Crystal & Space group & System & Functional & Remark & Result \\
\hline
BiMgInBr₆ & P3̄1c, trigonal & - & r2SCAN with spin–orbit coupling & - & spin splitting ΔEVB 0.00 meV; k-linear spin-splitting coefficient of the valence band 0.00 eV Å; conduction-band spin splitting Δc 0.00 meV; spin-splitting coefficient α for conduction electrons 0.00 eV Å \\
SrMg₃SnN₄ & Cm, monoclinic & - & r2SCAN meta-GGA & - & E above hull 34 meV per atom; E_coh per atom 4.00 eV per atom; ρ_calc 4.38 g/cm3; SOC-corrected formation energy -0.742 eV per atom \\
Pd₇PbAs₂ & I4/mmm, tetragonal & - & DFT (PBEsol) & - & V/N 16.4 Å³ per atom \\
β-iron tetraphosphide & - & at T = 300 K & r2SCAN meta-GGA & - & lattice thermal conductivity 49 W/m-K; monoisotopic lattice thermal conductivity 50 W/m-K; lattice thermal conductivity at a grain size of 100 nm 22 W/m-K; lattice component of thermal diffusivity 22 mm²/s; heat capacity at constant volume (Cv) 2.28 MJ/(m³ K); heat-capacity-weighted anharmonic linewidth-to-frequency ratio in percent 0.17 \\
C₂₄H₂₂Cu₂I₂N₄ & P1̄, triclinic & - & r2SCAN+rVV10 & - & modulus of rigidity 8.1 GPa; Young's modulus 20.4 GPa; Poisson's ratio (μ) 0.26; ρ_calc 2.23 g/cm3; bulk modulus 13.4 GPa; universal anisotropy index (5G_V/GR + KV/KR − 6) 2.2 \\
(112̄0) BaIr₂PdGa₄ surface & R3̄m, rhombohedral & 10.6 Å slab & DFT (PBEsol) & - & vacuum work function 3.93 eV \\
strontium thiocyanate (Sr(SCN)₂) & C2/c, monoclinic & Li on the Sr site, assuming phase equilibrium with the bulk decomposition products & r2SCAN with HSE06 band edges & further charges may be stable & formation energy (EF = Eg/2) 0.54 eV \\
Sr₃FeNb₂O₉ & P1̄, triclinic & - & r2SCAN+U & - & E above hull 6 meV per atom; ρ_calc 5.50 g/cm3 \\
Sc₂Fe₃Si₃ & P4/nmm, tetragonal & compare: mixture & PBEsol against the same mixture relaxed again & - & ΔE vs. competing-phase mixture (PBEsol) 59 meV per atom \\
SrF₄ & C2/m, monoclinic & - & r2SCAN meta-GGA & - & calculated minimum direct band gap 2.48 eV \\
Sc₃Hf₂Zr & P2₁/m, monoclinic & - & r2SCAN meta-GGA & - & small-sphere absorption in water over the 400–700 nm range 14 μm²/μm³; small-sphere absorption in water over the 700–1350 nm range 5.7 μm²/μm³ \\
ScMgAl2 & I4/mmm & (112) surface & r2SCAN+rVV10 & - & surface formation energy 1.16 J m-2 \\